Simulation summary

| formula | space group | method | result |
|---|---|---|---|
| Nb₄CrCu₈Y₃Sr₈O₃₂ | Cm | r2SCAN+U | unit-cell volume (112 atoms) 1378 Å³; volume per atom 12.30 Å³ |
| ZrHfSrBaO₆ | Pmmm | PW91 | unit cell volume 146.5 Å³; number of formula units Z 1 |
| Tl₂RbKO₂ | Cm | r2SCAN+D3(BJ)-ATM | cell volume 289.9 Å³; number of atoms in the cell 12 |
| rock-salt AlP | Fm3̄m | sX-LDA | cell volume V 125.1 Å³; number of formula units Z 4; volume per atom 15.64 Å³ |